DFT results

At the r²SCAN+rVV10 level, BaAuAs [P63/mmc] shows a sunlight absorbed by an opaque piece of 61 %, a daylight through a 10 nm film of 26 %, a width of hyperbolic range of 0.00 eV and a mean interband ε2 from 800 to 2500 nm of 9.0.
According to DFT (r2SCAN), tetragonal lithium iron phosphide (LiFeP) [P4/nmm, No. 129] has a sunlight absorbed by an opaque piece of 56 %, a daylight through a 10 nm film of 29 % and a mean interband ε2 from 800 to 2500 nm of 13.
According to r²SCAN+rVV10, AgScSnSe4 [Imma] has a sunlight absorbed by an opaque piece of 70 %, a daylight through a 10 nm film of 52 %, a width of hyperbolic range of 0.00 eV and a mean interband ε2 from 800 to 2500 nm of 2.9.
According to r²SCAN+rVV10, La2SiTe [P63/mmc] has a sunlight absorbed by an opaque piece of 64 %, a daylight through a 10 nm film of 52 %, a width of hyperbolic range of 0.00 eV and a mean interband ε2 from 800 to 2500 nm of 11.
At the DFT (r2SCAN) level, orthorhombic niobium nitride (Nb₃N) [Pnma, No. 62] shows a sunlight absorbed by an opaque piece of 40 %, a daylight through a 10 nm film of 16 %, a width of hyperbolic range of 0.00 eV and a mean interband ε2 from 800 to 2500 nm of 51.
At the r²SCAN+rVV10 level, monoclinic barium gallium antimonide (Ba₃Ga₂Sb₄) [C2/m, No. 12] shows a sunlight absorbed by an opaque piece of 60 %, a daylight through a 10 nm film of 34 %, a width of hyperbolic range of 0.00 eV and a mean interband ε2 from 800 to 2500 nm of 9.5.
According to DFT (r2SCAN), tetragonal NbAs (niobium arsenide) [I4₁md, No. 109] has a sunlight absorbed by an opaque piece of 49 %, a daylight through a 10 nm film of 23 %, a width of hyperbolic range of 0.00 eV and a mean interband ε2 from 800 to 2500 nm of 27.
According to DFT (r2SCAN), orthorhombic mercury cadmium oxide (HgCd₂O₃) [Imm2, No. 44] has a sunlight absorbed by an opaque piece of 82 %, a daylight through a 10 nm film of 75 %, a width of hyperbolic range of 0.00 eV and a mean interband ε2 from 800 to 2500 nm of 4.2.